Mg2TaN3 [C2/c] by HSEsol → unit cell volume (Z = 4) 242.4 Å³, volume per atom 10.10 Å³
MgAlTe2Br [P3m1] by r2SCAN+rVV10 → unit cell volume (Z = 1) 148.9 Å³